[r2SCAN] RhPt (space group P4/mmm): volumetric elastic modulus = 279 GPa, G = 115 GPa, tensile modulus = 302 GPa
[r2SCAN+rVV10] NdCdOBr3 (space group P-3m1): volumetric elastic modulus = 28 GPa, G = 14 GPa, tensile modulus = 37 GPa
[r2SCAN+rVV10] Rb2RaH4 (space group I-42d): volumetric elastic modulus = 19 GPa, G = 14 GPa, tensile modulus = 33 GPa
[r2SCAN] TiNb8C8 (space group P-31m): volumetric elastic modulus = 270 GPa, G = 181 GPa, tensile modulus = 443 GPa
[r2SCAN] Y3Tc (space group Pnma): volumetric elastic modulus = 59 GPa, G = 27 GPa, tensile modulus = 71 GPa
[r2SCAN] ScCoSi2 (space group P6_3/mmc): volumetric elastic modulus = 144 GPa, G = 103 GPa, tensile modulus = 249 GPa
[r2SCAN+rVV10] defect chalcopyrite cadmium indium telluride: volumetric elastic modulus = 28 GPa, G = 15 GPa, tensile modulus = 38 GPa
[r2SCAN+rVV10] indium(I) iodide (space group Cmcm): volumetric elastic modulus = 19 GPa, G = 11 GPa, tensile modulus = 27 GPa
[r2SCAN] ScRhSi2 (space group Pnma): volumetric elastic modulus = 150 GPa, G = 92 GPa, tensile modulus = 229 GPa
[r2SCAN] Fr2PoO3 (space group P21/c): volumetric elastic modulus = 19 GPa, G = 8 GPa, tensile modulus = 22 GPa